Compound & Space group & Method & Result \\
\hline
Tl2HgGeTe4 & I-42m & r²SCAN+rVV10 & main component V$_{zz}$ of the EFG tensor at Te 42.4 ×10²¹ V/m²; asymmetry parameter of the electric field gradient at Te 0.74 \\
NbIrAl$_2$ & P4/mmm, #123 & DFT-r2SCAN & main component V$_{zz}$ of the EFG tensor at Nb 6.72 ×10²¹ V/m²; asymmetry parameter of the electric field gradient at Nb 0.00; magnitude of the Nb quadrupole coupling constant 52.0 MHz; maximum niobium nuclear quadrupole resonance (NQR) frequency 8.66 MHz; main component V$_{zz}$ of the EFG tensor at Al -1.18 ×10²¹ V/m²; asymmetry parameter of the electric field gradient at Al 0.00 \\
CaFe2O4-type SrY$_2$O$_4$ & - & DFT-r2SCAN & main component V$_{zz}$ of the EFG tensor at Sr 2.09 ×10²¹ V/m²; asymmetry parameter of the electric field gradient at Sr 0.84; magnitude of the Sr quadrupole coupling constant 15.4 MHz; maximum strontium nuclear quadrupole resonance (NQR) frequency 2.41 MHz \\
SrMnCl$_5$ & C2/c, #15 & r²SCAN+U+rVV10 & main component V$_{zz}$ of the EFG tensor at Sr 7.57 ×10²¹ V/m²; asymmetry parameter of the electric field gradient at Sr 0.50; magnitude of the Sr quadrupole coupling constant 55.8 MHz; maximum strontium nuclear quadrupole resonance (NQR) frequency 9.12 MHz; main component V$_{zz}$ of the EFG tensor at Mn 1.00 ×10²¹ V/m²; asymmetry parameter of the electric field gradient at Mn 0.70 \\
Ag$_2$Sc$_2$TiS$_6$ & P$\bar{3}$1m, #162 & DFT-r2SCAN & main component V$_{zz}$ of the EFG tensor at Ag -0.81 ×10²¹ V/m²; asymmetry parameter of the electric field gradient at Ag 0.00; main component V$_{zz}$ of the EFG tensor at Sc -0.115 ×10²¹ V/m²; asymmetry parameter of the electric field gradient at Sc 0.00; magnitude of the Sc quadrupole coupling constant 0.613 MHz; maximum scandium nuclear quadrupole resonance (NQR) frequency 0.131 MHz \\
Y$_3$Te$_2$Se & I4/mmm, #139 & r²SCAN+rVV10 & main component V$_{zz}$ of the EFG tensor at Te 6.90 ×10²¹ V/m²; asymmetry parameter of the electric field gradient at Te 0.00; main component V$_{zz}$ of the EFG tensor at Se -8.09 ×10²¹ V/m²; asymmetry parameter of the electric field gradient at Se 0.00 \\
La$_6$RhSe$_5$ & C2/m, #12 & r²SCAN+rVV10 & main component V$_{zz}$ of the EFG tensor at Rh -5.41 ×10²¹ V/m²; asymmetry parameter of the electric field gradient at Rh 0.15 \\
Y$_2$AlS & Cmcm, #63 & DFT-r2SCAN & main component V$_{zz}$ of the EFG tensor at Al 0.31 ×10²¹ V/m²; asymmetry parameter of the electric field gradient at Al 0.22; magnitude of the Al quadrupole coupling constant 1.11 MHz; maximum aluminum nuclear quadrupole resonance (NQR) frequency 0.329 MHz; main component V$_{zz}$ of the EFG tensor at S -3.34 ×10²¹ V/m²; asymmetry parameter of the electric field gradient at S 0.17 \\
WOI$_3$ & P4$_2$/mnm, #136 & r²SCAN+U+rVV10 & main component V$_{zz}$ of the EFG tensor at W -43.8 ×10²¹ V/m²; asymmetry parameter of the electric field gradient at W 0.04; main component V$_{zz}$ of the EFG tensor at O 0.24 ×10²¹ V/m²; asymmetry parameter of the electric field gradient at O 0.64; magnitude of the O quadrupole coupling constant 0.149 MHz; maximum oxygen nuclear quadrupole resonance (NQR) frequency 0.042 MHz \\
NbVW$_4$Mo$_2$ & P$\bar{4}$m2, #115 & DFT-r2SCAN & main component V$_{zz}$ of the EFG tensor at Nb 0.65 ×10²¹ V/m²; asymmetry parameter of the electric field gradient at Nb 0.00; magnitude of the Nb quadrupole coupling constant 5.06 MHz; maximum niobium nuclear quadrupole resonance (NQR) frequency 0.844 MHz; main component V$_{zz}$ of the EFG tensor at V -0.36 ×10²¹ V/m²; asymmetry parameter of the electric field gradient at V 0.00 \\
PdPt6Cu & Fm-3m & DFT-r2SCAN & main component V$_{zz}$ of the EFG tensor at Pd 0.00 ×10²¹ V/m²; main component V$_{zz}$ of the EFG tensor at Cu 0.00 ×10²¹ V/m² \\
Y$_2$MnFe$_2$ & Pmmn, #59 & DFT-r2SCAN & main component V$_{zz}$ of the EFG tensor at Y -6.59 ×10²¹ V/m²; asymmetry parameter of the electric field gradient at Y 0.50; main component V$_{zz}$ of the EFG tensor at Mn 3.14 ×10²¹ V/m²; asymmetry parameter of the electric field gradient at Mn 0.74; magnitude of the Mn quadrupole coupling constant 25.1 MHz; maximum manganese nuclear quadrupole resonance (NQR) frequency 6.92 MHz \\